GGA-PBEsol predicts that La2URu3 (space group P63/mmc) has a unit cell volume (12 atoms) of 240.8 Å³.
r²SCAN gives PtNaB (space group Cmce) a volume of the conventional unit cell of 434.4 Å³ and a number of atoms in the cell of 24.
GGA-PBEsol gives VCa2N3 (space group C2/c) a unit cell volume of 657.3 Å³ and a number of formula units Z of 8.
r2SCAN+D3(BJ) predicts that paratellurite (tellurium(IV) oxide) has a unit cell volume of 174.3 Å³, a number of atoms in the cell of 12 and a volume per atom of 14.53 Å³.
GGA-PBEsol predicts that PbCs2O2 (space group P-1) has a cell volume V (Z = 4) of 558.6 Å³.
r²SCAN gives Ag5Co2La4 (space group P2/m) a unit cell volume (Z = 1) of 263.7 Å³.
HSE gives GaPtRhMn (space group F-43m) a volume of the unit cell (16 atoms) of 229.6 Å³.
GGA-PBEsol predicts that Al3In3P5N (space group P3m1) has a volume of the unit cell (12 atoms) of 252.5 Å³ and a volume per atom of 21.04 Å³.
GGA-PBEsol gives Ag3Sb (space group Pmm2) a unit cell volume of 75.51 Å³, a number of atoms in the cell of 4 and a volume per atom of 18.88 Å³.
GGA-PBEsol gives CuCoSr2P2 (space group P-6m2) a unit cell volume of 117.3 Å³ and a number of atoms in the cell of 6.
GGA-PBEsol gives VNbHf2N2 (space group Pm) a cell volume V of 79.64 Å³ and a number of atoms in the cell of 6.
r²SCAN gives RhPt2Bi4 (space group C2/m) a cell volume (Z = 2) of 339.4 Å³.
r²SCAN predicts that Zn2Pd3Cu3Ba8 (space group P1) has a unit cell volume (Z = 1) of 527.2 Å³ and a volume per atom of 32.95 Å³.
GGA-PBEsol predicts that ThAs (space group Pm-3m) has a cell volume of 46.89 Å³ and a number of atoms in the cell of 2.
r²SCAN predicts that Rb3KBrCl3F4 (space group Amm2) has a conventional cell volume (Z = 2) of 591.3 Å³ and a volume per atom of 24.64 Å³.
r2SCAN+rVV10 gives wurtzite zinc telluride (space group P63mc) a unit cell volume (4 atoms) of 112.9 Å³.